Within r²SCAN+U, α-Mn<sub>2</sub>V<sub>2</sub>O<sub>7</sub> is found to have an elastic constant C<sub>11</sub> of 181 GPa, an elastic constant C<sub>12</sub> of 54.6 GPa, an elastic constant C<sub>13</sub> of 68.6 GPa, an elastic constant C<sub>22</sub> of 114 GPa, an elastic constant C<sub>23</sub> of 58.4 GPa and an elastic constant C<sub>33</sub> of 131 GPa.